With HSE06 + SOC, we obtain for CdSnAsP (I212121) a σ/τ (undoped, 600 K) of 0.0020 ×10¹⁸ per Ω m s and a σ/τ (undoped, 900 K) of 0.043 ×10¹⁸ per Ω m s.

With HSE06 + SOC, we obtain for Ca2N2F (C2/c) a σ/τ in the direction of maximum conductivity at zero doping and T = 300 K of 350 ×10¹⁸ per Ω m s, a σ/τ in the direction of maximum conductivity at zero doping and T = 600 K of 350 ×10¹⁸ per Ω m s, a σ/τ in the direction of maximum conductivity at zero doping and T = 900 K of 350 ×10¹⁸ per Ω m s, an undoped σ/τ along the second-best conducting axis at 300 K of 190 ×10¹⁸ per Ω m s, an undoped σ/τ along the second-best conducting axis at 600 K of 190 ×10¹⁸ per Ω m s and an undoped σ/τ along the second-best conducting axis at 900 K of 190 ×10¹⁸ per Ω m s.

Calculations on BaCaMgP2 (Cmc21) with r2SCAN + SOC (remark: The undoped crystal's own electrons and holes change the coefficient by 10 μV/K or more up to 10¹⁸ per cm³ at 900 K, and the second set's often at heavier doping and lower temperature too. Those values hang on the gap, and on giving electrons and holes the same relaxation time. r2SCAN usually makes a gap too narrow. HSE06 gives these bands a gap of 1.38 eV) yield a σa/τ (undoped, 600 K) of 0.00019 ×10¹⁸ per Ω m s, a σa/τ (undoped, 900 K) of 0.011 ×10¹⁸ per Ω m s, an intrinsic σ/τ along b at 600 K of 4.6e-05 ×10¹⁸ per Ω m s, an intrinsic σ/τ along b at 900 K of 0.0025 ×10¹⁸ per Ω m s, a σcc/τ at zero doping and T = 600 K of 0.00014 ×10¹⁸ per Ω m s and a σcc/τ at zero doping and T = 900 K of 0.0085 ×10¹⁸ per Ω m s.

Calculations on SrSn4Te5 (Immm) with HSE06 + SOC yield a σ/τ (undoped, 300 K) of 9.1e-05 ×10¹⁸ per Ω m s, a σ/τ (undoped, 600 K) of 0.033 ×10¹⁸ per Ω m s and a σ/τ (undoped, 900 K) of 0.37 ×10¹⁸ per Ω m s.

Calculations on Hf2ZrN4 (Cmcm) with HSE06 + SOC yield a σa/τ (undoped, 600 K) of 0.0065 ×10¹⁸ per Ω m s, a σa/τ (undoped, 900 K) of 0.12 ×10¹⁸ per Ω m s, an intrinsic σ/τ along b at 600 K of 0.0034 ×10¹⁸ per Ω m s, an intrinsic σ/τ along b at 900 K of 0.063 ×10¹⁸ per Ω m s, a σcc/τ at zero doping and T = 600 K of 0.0078 ×10¹⁸ per Ω m s and a σcc/τ at zero doping and T = 900 K of 0.14 ×10¹⁸ per Ω m s.

Calculations on HgGa4Sb4Te (R3m) with r2SCAN + SOC (remark: The undoped crystal's own electrons and holes change the coefficient by 10 μV/K or more up to 10¹⁸ per cm³ at 300 K, up to 10¹⁹ at 600 K and up to 10¹⁹ at 900 K, and the second set's often at heavier doping and lower temperature too. Those values, of which some even have their sign reversed, hang on the gap, and on giving electrons and holes the same relaxation time. r2SCAN can close a real gap. HSE06 gives these bands a gap of 0.34 eV) yield a σa/τ (undoped, 300 K) of 0.27 ×10¹⁸ per Ω m s, a σa/τ (undoped, 600 K) of 0.86 ×10¹⁸ per Ω m s, a σa/τ (undoped, 900 K) of 2.1 ×10¹⁸ per Ω m s and a σcc/τ at zero doping and T = 600 K of 0.49 ×10¹⁸ per Ω m s.

With HSE06 + SOC, we obtain for TlAgS (Pnma) a σ/τ (undoped, 600 K) of 0.00040 ×10¹⁸ per Ω m s and a σ/τ (undoped, 900 K) of 0.017 ×10¹⁸ per Ω m s.

Calculations on NiP (nickel monophosphide) (Pbca) with HSE06 + SOC yield a σ/τ (undoped, 300 K) of 150 ×10¹⁸ per Ω m s, a σ/τ (undoped, 600 K) of 150 ×10¹⁸ per Ω m s and a σ/τ (undoped, 900 K) of 160 ×10¹⁸ per Ω m s.

With HSE06 + SOC, we obtain for NaGe3P3 (Pmc21) a σ/τ (undoped, 900 K) of 9.9e-05 ×10¹⁸ per Ω m s.

Calculations on Lu3BiO3 (C2/m) with r2SCAN + SOC (remark: The undoped crystal's own electrons and holes change the coefficient by 10 μV/K or more up to 10¹⁸ per cm³ at 300 K, up to 10¹⁹ at 600 K and up to 10²⁰ at 900 K, and the second set's often at heavier doping and lower temperature too. Those values hang on the gap, and on giving electrons and holes the same relaxation time. r2SCAN usually makes a gap too narrow. HSE06 gives these bands a gap of 0.48 eV) yield a smallest eigenvalue of the σ/τ tensor at zero doping and 300 K of 0.0045 ×10¹⁸ per Ω m s, a smallest eigenvalue of the σ/τ tensor at zero doping and 600 K of 0.12 ×10¹⁸ per Ω m s and a smallest eigenvalue of the σ/τ tensor at zero doping and 900 K of 0.34 ×10¹⁸ per Ω m s.

With HSE06 + SOC, we obtain for Y2AgP2O (C2/m) a smallest eigenvalue of the σ/τ tensor at zero doping and 300 K of 0.0023 ×10¹⁸ per Ω m s, a smallest eigenvalue of the σ/τ tensor at zero doping and 600 K of 0.16 ×10¹⁸ per Ω m s and a smallest eigenvalue of the σ/τ tensor at zero doping and 900 K of 0.79 ×10¹⁸ per Ω m s.

Calculations on AuI (gold(I) iodide) (P42/ncm) with r2SCAN + SOC yield a σa/τ (undoped, 900 K) of 0.0017 ×10¹⁸ per Ω m s and a σcc/τ at zero doping and T = 900 K of 0.0011 ×10¹⁸ per Ω m s.

With r2SCAN + SOC, we obtain for BaAl2Ge2 (Pnma) (remark: The undoped crystal's own electrons and holes change the coefficient by 10 μV/K or more up to 10²⁰ per cm³ at 300 K, up to 10²⁰ at 600 K and up to 10²⁰ at 900 K, and the second set's often at heavier doping and lower temperature too. Those values, of which some even have their sign reversed, hang on the overlap, and on giving electrons and holes the same relaxation time. r2SCAN can close a real gap. HSE06 gives these bands no gap) a σa/τ (undoped, 300 K) of 8.8 ×10¹⁸ per Ω m s, a σa/τ (undoped, 600 K) of 11 ×10¹⁸ per Ω m s, a σa/τ (undoped, 900 K) of 13 ×10¹⁸ per Ω m s, an intrinsic σ/τ along b at 300 K of 19 ×10¹⁸ per Ω m s, an intrinsic σ/τ along b at 600 K of 24 ×10¹⁸ per Ω m s and an intrinsic σ/τ along b at 900 K of 32 ×10¹⁸ per Ω m s.

With HSE06 + SOC, we obtain for Ba2Sb2O2Se3 (C2/m) a σ/τ (undoped, 900 K) of 0.0026 ×10¹⁸ per Ω m s.

Calculations on InAsSe3 (Cmc21) with r2SCAN + SOC (remark: The undoped crystal's own electrons and holes change the coefficient by 10 μV/K or more up to 10¹⁸ per cm³ at 900 K, and the second set's often at heavier doping and lower temperature too. Those values hang on the gap, and on giving electrons and holes the same relaxation time. r2SCAN usually makes a gap too narrow. HSE06 gives these bands a gap of 1.12 eV) yield a σa/τ (undoped, 600 K) of 0.0020 ×10¹⁸ per Ω m s, a σa/τ (undoped, 900 K) of 0.082 ×10¹⁸ per Ω m s, an intrinsic σ/τ along b at 600 K of 0.00053 ×10¹⁸ per Ω m s, an intrinsic σ/τ along b at 900 K of 0.016 ×10¹⁸ per Ω m s, a σcc/τ at zero doping and T = 600 K of 0.00057 ×10¹⁸ per Ω m s and a σcc/τ at zero doping and T = 900 K of 0.021 ×10¹⁸ per Ω m s.

With r2SCAN + SOC, we obtain for NbSeBr3 (P2/c) (remark: The undoped crystal's own electrons and holes change the coefficient by 10 μV/K or more up to 10¹⁹ per cm³ at 900 K, and the second set's often at heavier doping and lower temperature too. Those values hang on the gap, and on giving electrons and holes the same relaxation time. r2SCAN usually makes a gap too narrow. HSE06 gives these bands a gap of 1.68 eV) a σ/τ (undoped, 600 K) of 0.00047 ×10¹⁸ per Ω m s and a σ/τ (undoped, 900 K) of 0.016 ×10¹⁸ per Ω m s.